r²SCAN predicts that the (114) surface of Hf4Al11Si in Pmmm (ending in Hf4Al11Si over Hf4Al11Si) has a workfunction of 4.31 eV.
r²SCAN predicts that the (001) facet of Sr5Rh14B10 in No. 69 (Sr-terminated, with 2 B beneath) has a workfunction of 1.93 eV.
r²SCAN predicts that the (11-20) facet of Au5In2Sb2 in No. 164 (t_film = 8.2 Å) (remark: doubtful: the cells may differ in a second way, such as a distortion that only some of them made, so their differences needn't come from the stated change) has a workfunction of 4.32 eV.
r2SCAN+rVV10 predicts that the (100) surface of CaSnP in P4/nmm (ending in half a plane of CaSnP over CaSnP) has a workfunction of 3.78 eV.
r²SCAN predicts that the (110) surface of CsCl-type MgPd in Pm-3m has a workfunction of 4.12 eV.
r²SCAN gives the (010) facet of Y4CS2 in No. 65 (terminated by half a plane of Y2C, with Y beneath) a workfunction of 2.77 eV.
r²SCAN predicts that the (001) surface of Ta4FeP in P4/mcc (ending in FeP over 4 Ta) has a workfunction of 4.39 eV.
r²SCAN gives the (011) facet of Sc8Ru2Ga in No. 44 (terminated by half a plane of Sc, with ScRu beneath) a workfunction of 3.05 eV.
r²SCAN gives the (101) facet of YFe4Al8 in No. 139 (Al-terminated, with Fe2Al2 beneath) a workfunction of 4.28 eV.
r2SCAN+rVV10 gives the (101) facet of AgCuPSe4 in No. 82 (terminated by half a plane of Se, with Ag beneath) a workfunction of 5.59 eV.
r²SCAN gives the (100) facet of Ca3Ag2Zn in No. 65 (t_film = 7.7 Å) a workfunction of 2.88 eV.
r²SCAN gives the (0001) facet of Co2AlSi2 in No. 164 (NM calculation) a workfunction of 5.07 eV.
r²SCAN predicts that the (103) facet of Ta2Sn in No. 139 has a workfunction of 4.37 eV.
r²SCAN gives the (112) surface of AlTi3V2N3 in P4/mmm a workfunction of 3.35 eV.
r²SCAN predicts that the (110) facet of half-Heusler LiGaSi (t_film = 16.4 Å) (remark: doubtful) has a workfunction of 4.10 eV.
r²SCAN gives the (10-10) surface of ErHg3 in P63/mmc (ending in 2 Hg over ErHg) a workfunction of 4.11 eV.